diamond-cubic Ge (Fd-3m), Se on Ge's site, in the growth that favours it most by r2SCAN with HSE06 band edges (remark: further charges may be stable) => E_form (E_F at midgap) 1.90 eV
Ca2PdO4 (Pbam, no. 55), palladium interstitial, in equilibrium with the phases into which the crystal would decompose by r2SCAN with HSE06 band edges => E_form (E_F at midgap) 3.87 eV